Calculated properties

| Crystal | Symmetry | Case | Theory | Remark | Result | measured |
|---|---|---|---|---|---|---|
| a-Fe0.61B0.29Ti0.1 | - | - | DFT (r2SCAN) | a learned potential made the glass | phonon contribution to the entropy at 300 K 2.77 k_B per atom; E_ZPE 54.3 meV per atom | - |
| tetragonal Cs5RbAu2O | I4mm | - | DFT (r2SCAN) | - | energy above the convex hull 67 meV per atom; cohesive energy (E_coh) 2.03 eV/atom; DOS at the Fermi level 0.73 per eV per atom; bare Sommerfeld coefficient 15.39 mJ/(mol K²); density 5.00 g/cm³; SOC-corrected formation energy -0.479 eV/atom | - |
| orthorhombic Y5ZrZn6 | Cmmm | - | DFT (r2SCAN) | - | energy above the convex hull 25 meV per atom; cohesive energy (E_coh) 3.28 eV/atom; DOS at the Fermi level 0.70 per eV per atom; bare Sommerfeld coefficient 19.9 mJ/(mol K²); density 5.88 g/cm³ | - |
| orthorhombic Y2Rh3Ga9 | Cmcm | - | DFT (r2SCAN) | - | energy above the convex hull 0.0 meV per atom; cohesive energy (E_coh) 4.35 eV/atom; DOS at the Fermi level 0.27 per eV per atom; bare Sommerfeld coefficient 8.8 mJ/(mol K²); density 8.03 g/cm³ | - |
| orthorhombic Li2SiS3 | Cmc21 | - | r2SCAN, harmonic, at constant volume | - | C_v (r2SCAN, harmonic, T = 298 K) 124.2 J/(mol K) | - |
| tetragonal ZrNbV2Ge2 | P4mm | - | DFT (r2SCAN) | - | energy above the convex hull 10 meV per atom; cohesive energy (E_coh) 5.51 eV/atom; DOS at the Fermi level 0.42 per eV per atom; bare Sommerfeld coefficient 5.88 mJ/(mol K²); density 7.39 g/cm³ | - |
| 312 MAX phase Ti3SnC2 | - | - | PBEsol+DMFT at 600 K with a fixed double counting | - | spectral weight on magnetic ions normalised to the total at the poorer edge of the DMFT energy gap, assigned 0 if there is no gap or a broad band sets it 0.00 %; electronic heat capacity coefficient by DMFT 5.58 mJ/(mol K²) | - |
| tetragonal NbRh2Zn | I4/mmm | - | PBEsol+DMFT | - | γ 3.692 mJ/(mol K²) | - |
| monoclinic Ag3GeI2F6 | C2/m | - | DFT (r2SCAN) | - | energy above the convex hull 27 meV per atom; cohesive energy (E_coh) 3.25 eV/atom; DOS at the Fermi level 0.47 per eV per atom; bare Sommerfeld coefficient 13.3 mJ/(mol K²); density 5.62 g/cm³; SOC-corrected formation energy -1.563 eV/atom | - |
| orthorhombic Sr4Zn3Ge | Pmm2 | - | DFT (r2SCAN) | - | energy above the convex hull 48 meV per atom; cohesive energy (E_coh) 2.27 eV/atom; DOS at the Fermi level 0.63 per eV per atom; bare Sommerfeld coefficient 11.92 mJ/(mol K²); density 4.17 g/cm³ | - |
| La3Sb3N | C2/m | - | r2SCAN+rVV10 | - | energy above the convex hull 43 meV per atom; cohesive energy (E_coh) 5.02 eV/atom; DOS at the Fermi level 0.29 per eV per atom; bare Sommerfeld coefficient 4.83 mJ/(mol K²); density 6.49 g/cm³; SOC-corrected formation energy -1.326 eV/atom | - |
| cubic MgS | F-43m | - | DFT (r2SCAN) | - | phonon contribution to the entropy (T = 50 K) 3.6 J/(mol K); phonon contribution to the entropy (T = 100 K) 13.0 J/(mol K); phonon contribution to the entropy (T = 200 K) 33.6 J/(mol K); phonon contribution to the entropy (T = 298 K) 50.0 J/(mol K); phonon contribution to the entropy (T = 600 K) 82.4 J/(mol K); phonon contribution to the entropy (T = 1000 K) 107.4 J/(mol K) | MgS (Fm-3m): standard entropy = 50.33 J/(mol K) (298.15 K) |
| orthorhombic SrMg5Pd2 | Immm | - | DFT (r2SCAN) | - | energy above the convex hull 12 meV per atom; cohesive energy (E_coh) 2.74 eV/atom; DOS at the Fermi level 0.54 per eV per atom; bare Sommerfeld coefficient 10.08 mJ/(mol K²); density 3.82 g/cm³ | - |
| monoclinic Ti5Si2O | C2/m | - | PET-MAD, harmonic, on a structure that the potential relaxed and DFT didn't | - | upper-to-lower edge frequency ratio of the lowest phonon band gap (machine-learning potential, 1 if no gap) 1.09; zero-point energy from a machine-learned potential 52.2 meV per atom; vibrational entropy at 298 K from a machine-learning potential 168.8 J/(mol K) | - |
| monoclinic Sr5Si2N6 | C2/c | - | DFT (r2SCAN) | - | constant-volume heat capacity at 50 K 57 J/(mol K); constant-volume heat capacity at 100 K 125 J/(mol K); constant-volume heat capacity at 200 K 205 J/(mol K); constant-volume heat capacity at 298 K 250 J/(mol K); constant-volume heat capacity at 600 K 300 J/(mol K); constant-volume heat capacity at 1000 K 315 J/(mol K) | - |
| monoclinic CoNiAlSi2 | P2/m | (1,1) superlattice | PBEsol+DMFT | - | γ 3.335 mJ/(mol K²) | - |
| monoclinic Sc8Ag2In | C2/m | - | DFT (r2SCAN) | - | energy above the convex hull 58 meV per atom; cohesive energy (E_coh) 3.86 eV/atom; DOS at the Fermi level 0.75 per eV per atom; bare Sommerfeld coefficient 19.5 mJ/(mol K²); density 4.58 g/cm³ | - |
| hexagonal Y3Mg3PtZn2 | P-62m | - | DFT (r2SCAN) | - | energy above the convex hull 24 meV per atom; cohesive energy (E_coh) 3.43 eV/atom; DOS at the Fermi level 1.06 per eV per atom; bare Sommerfeld coefficient 22.41 mJ/(mol K²); density 5.50 g/cm³; SOC-corrected formation energy -0.521 eV/atom | - |
| rhombohedral Pu2Zn17 | R-3m | - | DFT (r2SCAN) | - | energy above the convex hull 0.0 meV per atom; cohesive energy (E_coh) 1.88 eV/atom; DOS at the Fermi level 0.39 per eV per atom; bare Sommerfeld coefficient 17.5 mJ/(mol K²); density 8.90 g/cm³; SOC-corrected formation energy -0.219 eV/atom | - |
| Ti5ZnAl2 | I4/mmm | - | DFT (r2SCAN) | - | energy above the convex hull 53 meV per atom; cohesive energy (E_coh) 4.28 eV/atom; DOS at the Fermi level 0.97 per eV per atom; bare Sommerfeld coefficient 18.24 mJ/(mol K²); density 4.63 g/cm³ | - |
| HfMnSi | Pnma | - | DFT (r2SCAN) | - | constant-volume heat capacity at 50 K 13.8 J/(mol K); constant-volume heat capacity at 100 K 36.6 J/(mol K); constant-volume heat capacity at 200 K 59.1 J/(mol K); constant-volume heat capacity at 298 K 66.9 J/(mol K); constant-volume heat capacity at 600 K 72.6 J/(mol K); constant-volume heat capacity at 1000 K 74.1 J/(mol K) | - |
| monoclinic RbNbO3 | Cc | - | r2SCAN, harmonic | - | ratio of upper to lower edge energy of the lowest-energy phonon gap with the r2SCAN meta-GGA (taken as 1 if gapless) 1.19; DFT-r2SCAN zero point energy 58.7 meV per atom; vibrational entropy S_vib at 298 K (r2SCAN) 119.0 J/(mol K) | - |
| Ru3Rh3Co | R3m | - | PBEsol+DMFT | - | γ 38.171 mJ/(mol K²) | - |
| SrV2(P2O7)2 | P-1 | - | r2SCAN+U | - | constant-volume heat capacity at 50 K 48 J/(mol K); constant-volume heat capacity at 100 K 130 J/(mol K); constant-volume heat capacity at 200 K 256 J/(mol K); constant-volume heat capacity at 298 K 334 J/(mol K); constant-volume heat capacity at 600 K 449 J/(mol K); constant-volume heat capacity at 1000 K 494 J/(mol K) | - |